First-principles data

With r2SCAN+rVV10, we obtain for La₆Sb₂Te₃S in C2/m, No. 12 an electric field gradient Vzz at Sb of 1.57 ×10²¹ V/m², a Sb-site field-gradient asymmetry parameter of 0.46, an unsigned quadrupole coupling constant (QCC) of Sb of 20.7 MHz, a highest Sb NQR frequency of 5.97 MHz, an electric field gradient Vzz at S of -1.35 ×10²¹ V/m² and a S-site field-gradient asymmetry parameter of 0.13.
With r2SCAN+rVV10, we obtain for Ba₂Ag₂Br in R3̄m, No. 166 an electric field gradient Vzz at Br of -3.36 ×10²¹ V/m², a Br-site field-gradient asymmetry parameter of 0.00, an unsigned quadrupole coupling constant (QCC) of Br of 25.1 MHz and a highest Br NQR frequency of 12.5 MHz.
With r2SCAN+rVV10, we obtain for Ba2SrIr in Immm an electric field gradient Vzz at Ba of -3.15 ×10²¹ V/m², a Ba-site field-gradient asymmetry parameter of 0.42, an unsigned quadrupole coupling constant (QCC) of Ba of 18.0 MHz, a highest Ba NQR frequency of 9.26 MHz, an electric field gradient Vzz at Sr of -9.26 ×10²¹ V/m² and a Sr-site field-gradient asymmetry parameter of 0.01.
With r²SCAN, we obtain for Cu₃FeS₈ in R3̄, No. 148 an electric field gradient Vzz at Cu of -1.11 ×10²¹ V/m², a Cu-site field-gradient asymmetry parameter of 0.87, an unsigned quadrupole coupling constant (QCC) of Cu of 5.88 MHz, a highest Cu NQR frequency of 3.29 MHz, an electric field gradient Vzz at Fe of 0.82 ×10²¹ V/m² and a Fe-site field-gradient asymmetry parameter of 0.00.